We ran r²SCAN+rVV10 on HoNdH₂Cl₄ (P6̄m2) and found that its E_f is -2.10 eV atom⁻¹.
When Ga₃SrSi (I4mm) is calculated with PBEsol+D3(BJ), the E_f is -0.43 eV atom⁻¹.
We ran r2SCAN on Sr₂Ge₃O₈ (C2/m) and found that its E_f is -2.31 eV atom⁻¹.
We ran r2SCAN on PtNi₃Nb₂ (C2) and found that its E_f is -0.36 eV atom⁻¹.
When RuCaSr₂O₆ (I4/m) is calculated with r2SCAN, the E_f is -2.40 eV atom⁻¹.
When GaCu₂ScO₄ (P3̄m1) is calculated with rev-vdW-DF2, the E_f is -2.00 eV atom⁻¹.
We ran r²SCAN+rVV10 on ZrAuIn (P63/mmc) and found that its E_f is -0.51 eV atom⁻¹.
We ran r²SCAN+D3(BJ) on Mg2V2I3Br5 (Cm) (remark: not the ground state) and found that its E_f is -1.52 eV atom⁻¹.
When C₁₀H₈Cu₃I₃N₂S (P1̄) is calculated with r²SCAN+rVV10, the E_f is -0.03 eV atom⁻¹.
We ran rev-vdW-DF2 on Pd2S3 (Pmmn) and found that its E_f is -0.28 eV atom⁻¹.
We ran rev-vdW-DF2 on W₃NbS₇Se (P3m1) and found that its E_f is -0.97 eV atom⁻¹.
We ran rev-vdW-DF2 on ZrCuRbS₃ (Cmcm) and found that its E_f is -1.37 eV atom⁻¹.
When Ga₃V₂Ti (Cmmm) is calculated with r2SCAN, the E_f is -0.39 eV atom⁻¹.
When CoFeWSi (F4̄3m) is calculated with r2SCAN, the E_f is -0.06 eV atom⁻¹.
When Ta₂S₅ (C2/m) is calculated with rSCAN (remark: doubtful: it includes the strain energy of another functional's geometry), the E_f is -0.85 eV atom⁻¹.
We ran r2SCAN on GaScK₂F₆ (Fm3̄m) and found that its E_f is -3.20 eV atom⁻¹.
When Nb₃TiSi₂Sn₂ (P3̄m1) (P-3m1 order with 20% unlike pairs) is calculated with AM05 (remark: doubtful: it includes the strain energy of another functional's geometry), the E_f is -0.30 eV atom⁻¹.
When Zn₂NiSi (I4/mmm) is calculated with r²SCAN+rVV10, the E_f is -0.04 eV atom⁻¹.
When NOB₃F₁₀ (P1) is calculated with r²SCAN+rVV10, the E_f is -2.57 eV atom⁻¹.
When Co₃WTi₄ (P4/mmm) is calculated with r2SCAN, the E_f is -0.27 eV atom⁻¹.
We ran PBEsol on CrIn₂TeO₈ (Cmmm) and found that its E_f is -1.47 eV atom⁻¹.
When Tb4GaSbS9 (Aea2) is calculated with RPBE, the E_f is -1.48 eV atom⁻¹.
We ran r²SCAN+U on CsCeSn2Br8 (P-1) and found that its E_f is -1.47 eV atom⁻¹.
When PtPd₆Sc₂ (Fmmm) is calculated with r2SCAN, the E_f is -0.74 eV atom⁻¹.
We ran r2SCAN on Au₄Cu₃ (I4/mmm) and found that its E_f is -0.03 eV atom⁻¹.
We ran r²SCAN+rVV10 on SrSnSe2 (Cm) and found that its E_f is -1.42 eV atom⁻¹.
When ZrYGe (I4/mmm) is calculated with MS2 (remark: doubtful: it includes the strain energy of another functional's geometry), the E_f is -0.78 eV atom⁻¹.
We ran r2SCAN on GeRu₂O₅ (P2₁/c) and found that its E_f is -1.27 eV atom⁻¹.
We ran PBEsol on AlGaSSe2 (Imm2) (1 + 1 superlattice) and found that its E_f is -0.71 eV atom⁻¹.
We ran r²SCAN+rVV10 on CuAl₂Se₄O₁₂ (P2₁/c) and found that its E_f is -1.50 eV atom⁻¹.
We ran r2SCAN on Co₈Zr₃Mg (R3m) and found that its E_f is -0.19 eV atom⁻¹.
We ran RPA on laurite (RuS₂) (on the r2SCAN structure) and found that its E_f is -0.66 eV atom⁻¹. Experimentally, it has a formation enthalpy of -48.1 kcal/mol, or -0.695 eV/atom (298 K).